We ran r²SCAN on O 1s core-level photoemission in Mg2VO3 in P-3m1 (reference: IrO2, in space group 136) and found that its core-level-to-VBM binding energy difference is 531.75 eV, its core-electron binding energy shift (ΔCEBE) is 1.75 eV, its initial-state shift is -0.22 eV and its final-state part of the XPS binding energy shift is 1.97 eV.

We ran HSE06 on In 3d5/2 core-level photoemission in AgInS2 in R-3m and found that its core-level-to-VBM binding energy difference is 441.20 eV.